NaCdI3 (space group C2/m, #12)
functional: r2SCAN+D3(BJ)
unit cell volume (Z = 4): 721.3 Å³
volume per atom: 36.06 Å³

Ta5NbC6 (space group C2/m, #12)
functional: DFT (PBEsol)
unit cell volume (Z = 2): 262.8 Å³